Simulation summary

According to HSE06, Be_B–V_B in hexagonal boron nitride (remark: Be_B–v_B(-4) may not be converged; Be_B–v_B can rearrange into a lower defect; v_B(-3) may not be converged; v_B can rearrange into a lower defect) has a pair binding energy for Fermi energy at the conduction band edge (isolated defects minus complex) of -1.49 eV.
According to r²SCAN, LaGaOSe2 [Pca21] has a κL along the highest-κ direction at 300 K (r2SCAN, BTE) of 5.25 W/mK.
According to optPBE-vdW, ZnPb3Te4 [R3m] has a volume per atom of 42 A^3/atom.
According to PBEsol, CrRh [P4/mmm] has a Debye temperature ΘD from the average sound velocity of 573.6 K.
According to r²SCAN, ScHf2 [C2/c] has a formation enthalpy of 0.0 eV/atom.
According to r²SCAN, In3HfF7 [Cm] has a calculated dE_g/d ln V of 2.77 eV and a calculated change in the smallest direct energy gap per unit volumetric strain of 1.46 eV.
At the r²SCAN level, TiMnGe [P-62m] shows a formation enthalpy of -0.6 eV/atom.
At the r²SCAN level, La3IrAg2 [Cmmm] shows a bare conduction-electron plasma energy Ep of 3.38 eV, a minimum principal-axis bare plasma energy ħω_p,min of 3.02 eV, a lowest plasmon energy of 11.08 eV, an absorptance averaged over the solar spectrum in the opaque limit of 43 %, a light transmittance τv of a 10 nm layer of 28 % and a width of the hyperbolic frequency range of 0.00 eV.
At the r²SCAN level, MgAgIn [I4mm] shows a volume-normalized absorption cross section of a small nanosphere in water (400–700 nm) of 8.1 μm²/μm³ and a volume-normalized absorption cross section of a small nanosphere in water (700–1350 nm) of 2.5 μm²/μm³.
At the PBEsol level, ordered Mg1.5Hg0.5MnTe3 [P3m1] (remark: not the ground state) shows a volume per atom of 33 A^3/atom.
According to r²SCAN, LuScBiTe [P1] has an average distance from Lu to its 6 nearest neighbors of 3.041 Å.
At the r2SCAN+SOC level, p-type conduction in CaPd2F6 [C2/c] (remark: The undoped crystal's own electrons and holes change the coefficient by 10 μV/K or more up to 10¹⁹ per cm³ at 900 K, and the second set's often at heavier doping and lower temperature too. Those values hang on the gap, and on giving electrons and holes the same relaxation time. r2SCAN usually makes a gap too narrow. HSE06 gives these bands a gap of 2.71 eV) shows a peak τ-scaled power factor σS²/τ at 300 K of 11 ×10¹⁰ W/(m K² s), a peak τ-scaled power factor σS²/τ at 600 K of 19 ×10¹⁰ W/(m K² s) and a peak τ-scaled power factor σS²/τ at 900 K of 24 ×10¹⁰ W/(m K² s).
According to r2SCAN+rVV10, Ba2Cd2Sb3 [C2/m] has an electron occupation of the 5p subshell per antimony atom of 4.6 and an antimony 5p band centre (filled states only, valence band top at zero) of -2.14 eV.
According to r²SCAN, Nb2W3Mo4 [P-3m1] ((0001) biaxial strain, ε = -0.5%) has a lowest zone-centre optic mode frequency (negative when imaginary) of 118.4 cm-1.
According to r²SCAN, a (101)-oriented surface of Zn2TiO4 (dizinc titanate) [Imma] (top layer a half layer of Zn, then Zn and 4 O) has a Δz of surface Zn (positive away from the slab center) of -0.21 Å.
According to r2SCAN+U, Tl3CuF6 [I4/mmm] has a hull distance of 79 meV atom⁻¹, a ρ_calc of 7.89 g/cm³ and a formation enthalpy with spin-orbit coupling of -1.834 eV/atom.
According to GFN1-xTB (tight binding), NbS2 (niobium(IV) sulfide) [R-3m] has an electronic DOS in a window of about ±0.2 eV centered on the Fermi energy of 1.083 states/eV per atom and a Fermi velocity averaged over the Fermi surface of 1.952 10⁵ m/s.
According to r2SCAN+SOC, NbIrGe [Pnma] (remark: The undoped crystal's own electrons and holes change the coefficient by 10 μV/K or more up to 10²¹ per cm³ at 300 K, up to 10²¹ at 600 K and up to 10²¹ at 900 K, and the second set's often at heavier doping and lower temperature too. Those values, of which some even have their sign reversed, hang on the overlap, and on giving electrons and holes the same relaxation time) has an a-axis Seebeck coefficient αa (undoped, T = 300 K) of -6 μV K⁻¹, an a-axis Seebeck coefficient αa (undoped, T = 600 K) of -6 μV K⁻¹, an a-axis Seebeck coefficient αa (undoped, T = 900 K) of -2 μV K⁻¹, a thermopower S (undoped, b direction, 300 K) of -4 μV K⁻¹, a thermopower S (undoped, b direction, 600 K) of -9 μV K⁻¹ and a thermopower S (undoped, b direction, 900 K) of -12 μV K⁻¹.
According to optB88-vdW, neutral Al_Ru (next to 6 Al, 2 P and 6 Ru) in Ru6Al5P [Immm] (24-atom supercell) has an electronic DOS in a window of about ±0.4 eV centered on the Fermi energy of 0.282 states/eV per atom.
According to r2SCAN+rVV10, trigonal MgCl2 (0001)/hexagonal Ba4Ta2O9 (0001) has an interfacial work of separation of 0.167 J/m^2, a shortest nearest-neighbor distance across the interface of 3.38 Å and an interfacial dipole of 0.133 eV.
At the PET-OMat-S (machine-learned potential) level, ordered Zn0.25Hg0.75Te [Amm2] shows a volume per atom of 35 A^3/atom.
According to r²SCAN, ScMnGa [Imma] has a N(EF) of 0.66 per eV per atom.
At the r2SCAN+U level, CaCr(PO4)2 [P-3] (remark: elastically unstable) shows an elastic stiffness C15 of 28.9 GPa.
At the r2SCAN+U level, Na2BaNpCl8 [P2/m] shows an average QTAIM charge of Na of 0.90 e, an average QTAIM charge of Ba of 1.63 e, an average QTAIM charge of Np of 2.38 e and an average QTAIM charge of Cl of -0.73 e.
At the r²SCAN level, IrPtSi2 [Pmc21] shows a (ρλ)_max (worst transport axis) of 46.4 ×10⁻¹⁶ Ω m².
At the GW (G0W0 from r2SCAN) level, CdZrF6 [Fm-3m] shows a calculated bandgap of 10.2 eV.
According to r²SCAN, ordered Mg0.5Zn2.5Au2 [C2/m] has a Vzz at the Mg nucleus of -0.43 ×10²¹ V/m², an EFG asymmetry parameter η at the Mg site of 0.21, a magnitude of the Mg quadrupole coupling constant of 2.07 MHz and a highest Mg NQR frequency of 0.615 MHz.
According to r²SCAN, Ta5Mo4Au [P4/mmm] has a bare conduction-electron plasma energy Ep of 4.60 eV, a minimum principal-axis bare plasma energy ħω_p,min of 3.89 eV, a lowest plasmon energy of 14.81 eV, a −ε′/ε″ (633 nm) of 0.11, an absorptance averaged over the solar spectrum in the opaque limit of 38 % and a light transmittance τv of a 10 nm layer of 21 %.
At the r2SCAN+rVV10 level, Pm-3m AuZn(110) on Im-3 IrAs3(110) (remark: this method failed a lab check: work of separation) shows an interfacial work of separation of 1.71 J/m^2.
At the HSE06 level, ordered CsK0.5Rb0.5AgP [Pm] shows a calculated bandgap of 1.7 eV.
At the r²SCAN level, ordered Sr0.5Ca0.5Cu [Amm2] (remark: metallic, and in good metals electrons carry most of the heat) shows an electronic part of the thermal conductivity at 300 K derived from the electrical resistivity via the W–F law of 53 W/mK, a B/G of 1.90, a longitudinal elastic wave velocity (vl) of 3.68 km/s, a transverse acoustic velocity of 2.05 km/s, an average sound velocity of 2.28 km/s, a Debye temperature of 229 K and a minimum lattice thermal conductivity of 0.49 W/mK.
According to r2SCAN+rVV10, fcc Ni (111)/rhombohedral Bi2Te3 (0001) has a shortest nearest-neighbor distance across the interface of 2.56 Å.